Calculated properties

BiTe2Tl [No. 166] | r²SCAN | total spin moment per formula unit: 0.00 μB
Co3NiPt2 [No. 12] | PBEsol+SOC (remark: another spin order may be lower) | total spin moment per formula unit: 6.53 μB